Task: estimate the r2SCAN+rVV10 result for Si–Mg–O–N glass (26.4 at.% Si, 17.6 at.% Mg, 27.5 at.% O and 28.6 at.% N) (remark: a learned potential made the glass; this method failed its lab check; its conductivities tend to be low).
Answer: Allen–Feldman thermal conductivity κ_AF at T = 600 K 1.50 W/m-K

Task: estimate the r²SCAN result for Y2InSn [No. 123].
Answer: interband ε_2 at 0.5 eV 58, interband ε_2 at 0.75 eV 28, interband ε_2 at 1 eV 26, interband ε_2 at 1.25 eV 17, interband ε_2 at 1.5 eV 15 and interband ε_2 at 2 eV 18